Simulation summary

When CeTiAsO₂ [Cmcm, orthorhombic] is calculated with r²SCAN, the states at the Fermi level is 0.67 per eV per atom.
We ran r²SCAN on VPt₆Au intermetallic [P4/mmm, tetragonal] and found that its states at the Fermi level is 1.05 per eV per atom.
When Zr₄MnFe₃ intermetallic [P4/mmm, tetragonal] is calculated with r²SCAN, the states at the Fermi level is 0.97 per eV per atom.
When Sr₂ScPt₇P₃ (strontium scandium platinum phosphide) [I4̄m2, tetragonal] is calculated with r²SCAN, the states at the Fermi level is 0.30 per eV per atom.
When CaLa₆Rh₄ intermetallic [P1, triclinic] is calculated with r²SCAN, the states at the Fermi level is 0.66 per eV per atom.
We ran r²SCAN on La5AgGa4 [P4/mmm] and found that its states at the Fermi level is 0.57 per eV per atom.
We ran r²SCAN on Nb₂PtGa intermetallic [P4/mmm, tetragonal] and found that its states at the Fermi level is 0.73 per eV per atom.
We ran r²SCAN on Sr4Pd3Ga [Pmm2] and found that its states at the Fermi level is 0.38 per eV per atom.
When YMgZnIn intermetallic [F4̄3m, cubic] is calculated with r²SCAN, the states at the Fermi level is 0.25 per eV per atom.
When LaRh₄Se₈ (lanthanum rhodium selenide) [R3̄m, rhombohedral] is calculated with r²SCAN, the states at the Fermi level is 0.67 per eV per atom.
We ran r2SCAN+rVV10 on Co2RhTa4Se12 [C2/m] and found that its states at the Fermi level is 0.15 per eV per atom.
We ran r²SCAN on Sc2SeS [P63/mmc] and found that its states at the Fermi level is 0.35 per eV per atom.
When La₆GeS₅ [C2/m, monoclinic] is calculated with r2SCAN+rVV10, the states at the Fermi level is 0.42 per eV per atom.
We ran r²SCAN on Sc₄TaRu₅ intermetallic [P4/mmm, tetragonal] and found that its states at the Fermi level is 0.49 per eV per atom.
When Ba₂Au₂BiAs (barium gold bismuth arsenide) [P6̄m2, hexagonal] is calculated with r2SCAN+rVV10, the states at the Fermi level is 0.058 per eV per atom.
When Ca₂SbS [R3̄m, rhombohedral] is calculated with r2SCAN+rVV10, the states at the Fermi level is 0.37 per eV per atom.
We ran r²SCAN on CeCuGa₃ intermetallic [I4mm, tetragonal] and found that its states at the Fermi level is 0.42 per eV per atom.
We ran r²SCAN on CaYCo₄ intermetallic [F4̄3m, cubic] and found that its states at the Fermi level is 1.23 per eV per atom.
When ZrTa₄Mo₅ intermetallic [P4/mmm, tetragonal] is calculated with r²SCAN, the states at the Fermi level is 0.84 per eV per atom.
When ScZr2Cu3 [Cmmm] is calculated with r²SCAN, the states at the Fermi level is 0.71 per eV per atom.
We ran r2SCAN+rVV10 on KPuTeCl₂ [Cmcm, orthorhombic] and found that its states at the Fermi level is 0.074 per eV per atom.
When MgPd₆Ga₅ intermetallic [Cmmm, orthorhombic] is calculated with r²SCAN, the states at the Fermi level is 0.33 per eV per atom.
When LaIrCd intermetallic [Cmcm, orthorhombic] is calculated with r²SCAN, the states at the Fermi level is 0.48 per eV per atom.
We ran r²SCAN on Sc2Rh3Ir3B4 [P2/m] and found that its states at the Fermi level is 0.28 per eV per atom.
When Mn4Pd5In [Pmmm] is calculated with r²SCAN, the states at the Fermi level is 0.21 per eV per atom.
We ran r2SCAN+rVV10 on GeSe₂F₅ [C2/m, monoclinic] and found that its states at the Fermi level is 0.12 per eV per atom.
We ran r²SCAN on Sc₅GeO₅ [C2/m, monoclinic] and found that its states at the Fermi level is 0.20 per eV per atom.
When Y3AuIn2 [P4/mmm] is calculated with r²SCAN, the states at the Fermi level is 0.54 per eV per atom.
When La₃Ni₇Rh₂ intermetallic [R3̄m, rhombohedral] is calculated with r²SCAN, the states at the Fermi level is 0.69 per eV per atom.
We ran r²SCAN on Sr2CuAg [Amm2] and found that its states at the Fermi level is 0.59 per eV per atom.
When Tb2Mg [I4/mmm] is calculated with r²SCAN, the states at the Fermi level is 0.95 per eV per atom.
When La4FeCl5 [C2/m] is calculated with r2SCAN+rVV10, the states at the Fermi level is 0.13 per eV per atom.